DFT results

compound & space group & functional & result \\
\hline
K₂Cu₂Cl₃Br₃ & Cm & PBEsol & unit-cell volume (20 atoms) 496.2 Å³ \\
simple cubic arsenic & - & r²SCAN & unit cell volume 19.81 Å³; number of atoms in the cell 1 \\
TiAl4 & R-3m & AM05 & cell volume (hexagonal axes, Z = 3) 244.3 Å³ \\
silver bismuth cadmium selenide AgBiCdSe₃ & Imm2 & r2SCAN+rVV10 & unit cell volume 286.8 Å³; number of atoms in the cell 12 \\
HgI2 & Cmc21 & PET-OMat-S+D3(BJ) (machine-learned potential) & unit cell volume (Z = 4) 467.3 Å³ \\
Na₂O₂ (disodium peroxide) & P6̄2m & PBEsol & volume of the conventional unit cell (12 atoms) 147.4 Å³; volume per atom 12.28 Å³ \\
LaNbO₄ (lanthanum orthoniobate) & P2/c & PBEsol & conventional cell volume 162.1 Å³; number of formula units Z 2 \\
InGa₄P₂As₃ & Imm2 & HSE06 & cell volume V (20 atoms) 455.0 Å³ \\
LaAgTeSe & R-3m & r2SCAN+rVV10 & unit cell volume (hexagonal axes) 700.6 Å³; number of atoms in the cell 24 \\
intermetallic InZrCu₄ & F4̄3m & BLYP & unit cell volume 374.0 Å³; number of atoms in the cell 24 \\
Ni3Fe4Cu & Cmmm & r²SCAN & volume of the unit cell 180.7 Å³; number of formula units Z 2 \\
phenacite-type dilithium tungstate & - & rVV10 & unit-cell volume (hexagonal axes, 126 atoms) 1726 Å³; volume per atom 13.70 Å³ \\